GW (G₀W₀@PBE) run on zinc-blende beryllium sulphide finished: theoretical minimum vertical band gap = 7.321 eV
PBE0@PBE run on rock-salt barium selenide in Fm-3m, biaxially strained by +1.5% in the (001) plane finished: theoretical minimum vertical band gap = 3.700 eV [measured: unstrained BaSe (NaCl structure, Fm-3m): smallest direct gap 3.66 eV (2 K, at X)]